First-principles data

According to DFT (r2SCAN), RuAl<sub>5</sub> (P-62m, no. 189) has a distance to the convex hull of 69 meV per atom, an E<sub>coh</sub> of 4.38 eV atom⁻¹, a DOS(E<sub>F</sub>) of 0.39 per eV per atom, a bare Sommerfeld coefficient of 5.52 mJ/(mol K²) and a mass per unit volume of 4.47 g cm⁻³.

At the DFT (r2SCAN) level, V<sub>2</sub>CrSi (P4<sub>2</sub>/mmc, no. 131) shows a distance to the convex hull of 0.0 meV per atom, an E<sub>coh</sub> of 4.81 eV atom⁻¹, a DOS(E<sub>F</sub>) of 0.52 per eV per atom, a bare Sommerfeld coefficient of 4.84 mJ/(mol K²) and a mass per unit volume of 6.13 g cm⁻³.